First-principles data

MgSc3Zr2N6 in C2/m by DFT (r2SCAN) => size of the Zr NMR quadrupolar coupling CQ 4.87 MHz, highest nuclear quadrupole resonance frequency of zirconium 1.45 MHz
C7H8CuIN2O2 in No. 2 by r2SCAN+rVV10 => size of the I NMR quadrupolar coupling CQ 437 MHz, highest nuclear quadrupole resonance frequency of iodine 126 MHz